When LiB(OH)₄ (Pbca) is calculated with r2SCAN meta-GGA, the C11 is 79.9 GPa, the C12 is 21.4 GPa, the C13 is 36.8 GPa, the C22 is 59.8 GPa, the C23 is 23.6 GPa and the C33 is 75.4 GPa.
We ran r2SCAN meta-GGA on Sc4Mg3Au (P4/mmm) and found that its spectral extent of optical hyperbolicity is 0.00 eV and its average interband ε₂ between 800 and 2500 nm is 24.
When La3GaN (Pm-3m) is calculated with r2SCAN+rVV10, the volume-specific absorption cross-section σ_abs/V of a small sphere in H₂O (400–700 nm) is 23 μm²/μm³ and the volume-specific absorption cross-section σ_abs/V of a small sphere in H₂O (700–1350 nm) is 3.8 μm²/μm³.
When MgSnP2O7 (P-1) is calculated with r2SCAN meta-GGA, the r2SCAN gap without SOC is 4.08 eV.